DFT results

rutile-type CaBr2 (space group P42/mnm, tetragonal) was studied in DFT-PBEsol, where its cell volume V equals 196.1 Å³ and its number of atoms in the cell equals 6.